r2SCAN meta-GGA run on Cu2BaGeS4 (I-42m) finished: cell volume V (16 atoms) = 343.2 Å³
M06-SX run on NaAgPtBr6 (P312) finished: cell volume V (Z = 1) = 266.1 Å³
DFT-LDA run on L12 Al3Sc finished: cell volume V (Z = 1) = 65.41 Å³
r²SCAN-L run on Al4SiC4 (P63mc) finished: cell volume V (18 atoms) = 200.6 Å³, volume per atom = 11.15 Å³
PET-MAD-S 1.6 (machine-learned potential) run on ScAgTl4H8 (Cmmm) finished: cell volume V (28 atoms) = 471.4 Å³
GGA-PBEsol run on Ti3Sn (Cmcm) finished: cell volume V (16 atoms) = 277.4 Å³
GGA-PBEsol run on ordered GaP0.75As0.25 (R-3m) finished: cell volume V (hexagonal axes, 24 atoms) = 408.8 Å³, volume per atom = 17.03 Å³
GGA-PBEsol run on L12 Ru3Nb (Pm-3m) finished: cell volume V = 57.12 Å³, number of atoms in the cell = 4, volume per atom = 14.28 Å³
PBE+U run on CuCaOSe (Pmmm) finished: cell volume V (4 atoms) = 75.29 Å³, volume per atom = 18.82 Å³
r2SCAN meta-GGA run on SrCa3Si2 (P21/m) finished: cell volume V (12 atoms) = 347.2 Å³
r2SCAN meta-GGA run on La4O5Te (P-3m1) finished: cell volume V (Z = 1) = 193.2 Å³, volume per atom = 19.32 Å³
PET-OMat-S (machine-learned potential) run on HfMo5 (Cmmm) finished: cell volume V = 198.0 Å³, number of formula units Z = 2, volume per atom = 16.50 Å³
DFT-LDA run on Cu4CaBaSi4N2 (Cmmm) finished: cell volume V = 362.8 Å³, number of formula units Z = 2
r²SCAN+rVV10 run on NaBiS2 (Fd-3m) finished: cell volume V = 1500 Å³, number of atoms in the cell = 64, volume per atom = 23.43 Å³
r2SCAN meta-GGA run on Al8FeY2 (P4/mmm) finished: cell volume V (11 atoms) = 198.7 Å³
r²SCAN+U run on MnCd2O3 (P31m) finished: cell volume V (Z = 2) = 183.1 Å³